Simulation summary

* monoclinic Hg2Zn4TeSSe4 (space group C2): r2SCAN conduction-band effective mass 0.08 m₀
* trigonal B3AlP2Sb2 (space group P3m1): HSE06 conduction-band effective mass 0.33 m₀
* monoclinic NaZnInF4 (space group P21/m): r2SCAN conduction-band effective mass 0.87 m₀
* LiNbFePb (space group F-43m): LDA conduction-band effective mass 0.46 m₀
* orthorhombic RbCaScF6 (space group Imma): r2SCAN conduction-band effective mass 0.66 m₀
* RbSr2O6I (space group R-3): r2SCAN conduction-band effective mass 0.56 m₀
* rhombohedral InGa4As2P3 (space group R3m): r2SCAN conduction-band effective mass 0.10 m₀
* cubic NaIn3F6 (space group Fm-3m): r2SCAN conduction-band effective mass 0.52 m₀
* monoclinic K2SrPbF8 (space group P2/m): r2SCAN conduction-band effective mass 1.60 m₀
* monoclinic CsCd(SCN)3 (space group P21/c): r2SCAN conduction-band effective mass 1.90 m₀
* tetragonal RbCsCaH4 (space group I4mm): BLYP conduction-band effective mass 0.76 m₀
* monoclinic TlCoIrCl6 (space group C2): r2SCAN+U+rVV10 conduction-band effective mass 30.00 m₀
* orthorhombic ordered AlP0.875As0.125 (space group Fmm2), on the lattice of Ga8P7As: PBEsol conduction-band effective mass 0.31 m₀
* monoclinic Na3HoSc2Se6 (space group C2/m): r2SCAN conduction-band effective mass 0.70 m₀
* orthorhombic InAl2NP2 (space group Imm2): LDA conduction-band effective mass 0.16 m₀
* BaCaMnSe3 (space group Cmcm): r2SCAN+rVV10 conduction-band effective mass 0.59 m₀